Computed values

When Ti₅Sb (Cmmm, no. 65) is calculated with r2SCAN, the volume of the conventional unit cell is 213.8 Å³ and the number of formula units Z is 2. When CsMnAs (P4/nmm, no. 129) is calculated with rVV10 (remark: not the ground state), the conventional cell volume is 189.2 Å³ and the number of formula units Z is 2.